Formula; Space group; Theory; Result
Sc2Co17C2; C2/m; DFT (r2SCAN); "energy above hull (E_hull) 106 meV per atom; crystal binding energy relative to isolated atoms 4.95 eV/atom; electronic density of states at the Fermi level N(E_F) 0.86 per eV per atom; bare linear specific-heat coefficient γ_b 42.8 mJ/(mol K²); volumetric mass density 7.67 g/cc"
FeNi4Rh; P6/mmm; DFT (r2SCAN); "energy above hull (E_hull) 75 meV per atom; crystal binding energy relative to isolated atoms 4.80 eV/atom; electronic density of states at the Fermi level N(E_F) 0.64 per eV per atom; bare linear specific-heat coefficient γ_b 9.12 mJ/(mol K²); volumetric mass density 9.45 g/cc"
Ir6NbTi5; Immm; DFT (r2SCAN); "energy above hull (E_hull) 0.0 meV per atom; crystal binding energy relative to isolated atoms 6.97 eV/atom; electronic density of states at the Fermi level N(E_F) 0.49 per eV per atom; bare linear specific-heat coefficient γ_b 13.9 mJ/(mol K²); volumetric mass density 13.72 g/cc; formation enthalpy with spin-orbit coupling -0.917 eV/atom"
Pt4InSn12; Im-3; DFT (r2SCAN); "energy above hull (E_hull) 73 meV per atom; crystal binding energy relative to isolated atoms 4.04 eV/atom; electronic density of states at the Fermi level N(E_F) 0.38 per eV per atom; bare linear specific-heat coefficient γ_b 15.3 mJ/(mol K²); volumetric mass density 9.00 g/cc; formation enthalpy with spin-orbit coupling -0.250 eV/atom"
NNbTi3; C2/m; DFT (r2SCAN); "energy above hull (E_hull) 73 meV per atom; crystal binding energy relative to isolated atoms 5.86 eV/atom; electronic density of states at the Fermi level N(E_F) 0.96 per eV per atom; bare linear specific-heat coefficient γ_b 11.25 mJ/(mol K²); volumetric mass density 5.75 g/cc"
Fe2Hf3Zr2; C2/m; DFT (r2SCAN); "energy above hull (E_hull) 95 meV per atom; crystal binding energy relative to isolated atoms 5.71 eV/atom; electronic density of states at the Fermi level N(E_F) 0.96 per eV per atom; bare linear specific-heat coefficient γ_b 15.82 mJ/(mol K²); volumetric mass density 10.26 g/cc; formation enthalpy with spin-orbit coupling -0.034 eV/atom"
CaSe2Te; P4/mmm; r2SCAN+rVV10; "energy above hull (E_hull) 99 meV per atom; crystal binding energy relative to isolated atoms 3.61 eV/atom; electronic density of states at the Fermi level N(E_F) 0.27 per eV per atom; bare linear specific-heat coefficient γ_b 2.56 mJ/(mol K²); volumetric mass density 5.07 g/cc; formation enthalpy with spin-orbit coupling -1.078 eV/atom"
CrIr6Ru; P4/mmm; DFT (r2SCAN); "energy above hull (E_hull) 19 meV per atom; crystal binding energy relative to isolated atoms 6.69 eV/atom; electronic density of states at the Fermi level N(E_F) 0.72 per eV per atom; bare linear specific-heat coefficient γ_b 13.60 mJ/(mol K²); volumetric mass density 19.46 g/cc; formation enthalpy with spin-orbit coupling -0.133 eV/atom"
Fe12Gd2P7; Pm; DFT (r2SCAN); "energy above hull (E_hull) 40 meV per atom; crystal binding energy relative to isolated atoms 4.72 eV/atom; electronic density of states at the Fermi level N(E_F) 0.47 per eV per atom; bare linear specific-heat coefficient γ_b 23.3 mJ/(mol K²); volumetric mass density 7.32 g/cc"
MnCoPt2; P4/mmm; DFT (r2SCAN); "energy above hull (E_hull) 36 meV per atom; crystal binding energy relative to isolated atoms 5.26 eV/atom; electronic density of states at the Fermi level N(E_F) 0.38 per eV per atom; bare linear specific-heat coefficient γ_b 3.56 mJ/(mol K²); volumetric mass density 14.85 g/cc; formation enthalpy with spin-orbit coupling -0.412 eV/atom"
BiInNb6; Pm-3; DFT (r2SCAN); "energy above hull (E_hull) 22 meV per atom; crystal binding energy relative to isolated atoms 5.45 eV/atom; electronic density of states at the Fermi level N(E_F) 1.42 per eV per atom; bare linear specific-heat coefficient γ_b 26.80 mJ/(mol K²); volumetric mass density 9.64 g/cc; formation enthalpy with spin-orbit coupling -0.028 eV/atom"
TiNbSn2Sb2; P4mm; DFT (r2SCAN); "energy above hull (E_hull) 96 meV per atom; crystal binding energy relative to isolated atoms 4.00 eV/atom; electronic density of states at the Fermi level N(E_F) 0.34 per eV per atom; bare linear specific-heat coefficient γ_b 4.80 mJ/(mol K²); volumetric mass density 7.86 g/cc; formation enthalpy with spin-orbit coupling -0.211 eV/atom"